KYSeS (C2/m)
functional: PET-OMat-S (machine-learned potential)
cell volume V (16 atoms): 451.3 Å³
volume per atom: 28.21 Å³

trigonal Ga5AlN3As3 (P31m)
functional: r2SCAN
cell volume V (12 atoms): 198.0 Å³

triclinic Sr2ZrVO6 (P-1)
functional: r2SCAN+U
cell volume V: 507.6 Å³
number of atoms in the cell: 40

orthorhombic DySI (Pmmn)
functional: r2SCAN+rVV10
cell volume V: 202.8 Å³
number of formula units Z: 2
volume per atom: 33.80 Å³

monoclinic Ta6Ni7Ir2Pt5 (C2/m)
functional: r2SCAN
cell volume V: 566.8 Å³
number of formula units Z: 2

monoclinic AgCd2GaTe4 (Pm)
functional: LAK
cell volume V (8 atoms): 284.9 Å³
volume per atom: 35.62 Å³

hexagonal Ta36CdSi17C18 (P-6m2)
functional: r2SCAN
cell volume V (72 atoms): 993.6 Å³

monoclinic La4NbAs2Te (P2/m)
functional: HSE12
cell volume V (Z = 1): 246.0 Å³

monoclinic Y3PuS6 (P21/m)
functional: r2SCAN
cell volume V (20 atoms): 471.6 Å³
volume per atom: 23.58 Å³

orthorhombic HfZr2C2 (Immm)
functional: GAM
cell volume V: 152.4 Å³
number of atoms in the cell: 10
volume per atom: 15.24 Å³

orthorhombic YNb2V4Sn6 (C222)
functional: PBEsol
cell volume V: 499.6 Å³
number of formula units Z: 2

cubic Ni2TiIn (Fm-3m)
functional: LAK
cell volume V (16 atoms): 235.5 Å³

tetragonal LiThGeAs (P4/nmm)
functional: r2SCAN
cell volume V (8 atoms): 170.0 Å³

cubic In4As3N (P-43m)
functional: r2SCAN
cell volume V: 197.7 Å³
number of atoms in the cell: 8

NbVI6 (P-31m)
functional: rev-vdW-DF2
cell volume V (Z = 1): 277.2 Å³
volume per atom: 34.66 Å³

rhombohedral Zr2GaAl3 (R-3m)
functional: r2SCAN+SOC
cell volume V (hexagonal axes): 312.2 Å³
number of formula units Z: 3
volume per atom: 17.34 Å³

cubic Zr6Pd16Zn7 (Fm-3m)
functional: r2SCAN
cell volume V: 1859 Å³
number of atoms in the cell: 116

rhombohedral C7Si9 (R3m)
functional: PET-OMAD-S (machine-learned potential)
cell volume V (hexagonal axes): 536.0 Å³
number of formula units Z: 3
volume per atom: 11.17 Å³

orthorhombic SrMnSiO5 (Cmce)
functional: r2SCAN+U
cell volume V: 702.7 Å³
number of formula units Z: 8

rhombohedral Ca2IrCu (R3m)
functional: r2SCAN+rVV10
cell volume V (hexagonal axes): 320.2 Å³
number of formula units Z: 3
volume per atom: 26.68 Å³

skippenite (Bi2Se2Te) (R-3m)
functional: r2SCAN+D3(BJ)
cell volume V (hexagonal axes): 462.4 Å³
number of atoms in the cell: 15
volume per atom: 30.83 Å³

rhombohedral Li8HfO6 (R-3)
functional: MACE-MPA-0 (machine-learned potential)
cell volume V (hexagonal axes): 409.6 Å³
number of atoms in the cell: 45

orthorhombic Cs2Cu2GeS4 (C222)
functional: rev-vdW-DF2
cell volume V: 473.2 Å³
number of atoms in the cell: 18

cubic Ca6HfO8 (Fm-3m)
functional: AM05
cell volume V (60 atoms): 859.7 Å³

triclinic LiBaP7 (P-1)
functional: r2SCAN
cell volume V: 505.6 Å³
number of atoms in the cell: 18
volume per atom: 28.09 Å³

tetragonal Cu2Ge (P4/nmm)
functional: r2SCAN+SOC
cell volume V (6 atoms): 81.34 Å³

Ti2GeC MAX phase (P63/mmc)
functional: revTPSS
cell volume V: 104.9 Å³
number of formula units Z: 2

tetragonal LaCoPN (P4/nmm)
functional: r2SCAN
cell volume V (Z = 2): 115.8 Å³
volume per atom: 14.48 Å³

orthorhombic La3SiO (Pnma)
functional: r2SCAN
cell volume V (20 atoms): 507.0 Å³
volume per atom: 25.35 Å³

orthorhombic CsNO (Amm2)
functional: r2SCAN
cell volume V (6 atoms): 125.7 Å³

tetragonal LaFeGe (I41md)
functional: HSE12s
remark: not the ground state
cell volume V (Z = 4): 288.5 Å³

C15 HfNi2 (Fd-3m)
functional: PBE
cell volume V: 331.7 Å³
number of formula units Z: 8